Computed values

We ran r²SCAN+rVV10 on tetragonal At2H4N (P4_2/nmc) and found that its ΔH_f is -0.35 eV per atom. We ran PBEsol on monoclinic Mo2PSi (P2_1/c) (2/2 superlattice) (remark: doubtful: the average over energy may be far from the value at the Fermi level itself, and can even change the other way) and found that its density of electronic states g(E) within roughly 0.4 eV on either side of the Fermi level is 0.525 states/eV per atom. When the (001) surface of WPt12 (Im-3) (11.1 Å film) is calculated with HSE06, the work function is 5.46 eV. When tetragonal CaCu2Si2 (I4/mmm) is calculated with r²SCAN, the hyperbolic spectral bandwidth Δ(ħω) is 0.00 eV and the ⟨ε_2^inter⟩ (800–2500 nm) is 17. We ran HSE06 on rhombohedral CsH3Mg (R-3m) and found that its calculated electronic band gap is 3.67 eV. When Ti2RhPtGa2 (P-6m2) is calculated with r²SCAN, the ω_p is 4.01 eV, the rms band velocity at the Fermi level is 3.83 ×10⁵ m/s, the resistivity–mean free path product (ρλ) is 13.4 ×10⁻¹⁶ Ω m², the minimum plasma frequency is 3.54 eV, the largest principal plasma frequency is 4.80 eV and the ρλ product along the best axis is 9.23 ×10⁻¹⁶ Ω m². When orthorhombic Ta3W (Immm) is calculated with r²SCAN, the cell length a is 3.256 angstrom, the lattice parameter b is 4.626 angstrom, the c is 9.261 angstrom, the volumetric mass density is 17.30 g/cm³, the mean nearest-neighbor separation is 2.778 angstrom and the minimum first-shell distance around W is 2.761 angstrom. We ran r²SCAN on orthorhombic CaCu2Zn10 (Fmmm) and found that its bare intraband plasma frequency ħω_p is 5.99 eV, its smallest principal value of unscreened ħω_p is 5.64 eV, its energy of the lowest-lying plasmon is 11.92 eV, its −Re(ε)/Im(ε) at a wavelength of 633 nm is 0.75, its absorptance averaged over the solar spectrum in the opaque limit is 24 % and its luminous transmittance of a 10 nm thick film is 19 %.